Calculated properties

MoO(PO4) (space group P4/n, tetragonal) was studied in r²SCAN+U+rVV10, where its rms displacement along one axis at 0 K (Mo) equals 0.032 Å, its rms displacement along one axis at 0 K (P) equals 0.038 Å and its rms displacement along one axis at 0 K (O) equals 0.057 Å.
Within DFT (r2SCAN), Rh6Sn5B2 (space group P-62m, hexagonal) is found to have a colour CIELAB (L*) of 75, a colour CIELAB (a*) of 1, a colour CIELAB (b*) of 3 and a colour CIELAB (C*) of 3.
GeSi2S6 (space group C2/c) was studied in hybrid DFT (HSE06), where its calculated least direct gap equals 2.80 eV.
Within DFT (r2SCAN), Ti3Mo5 (space group P4/mmm, tetragonal) (biaxially strained by -1.2% in the (110) plane) is found to have a volume of 16 Å³ per atom.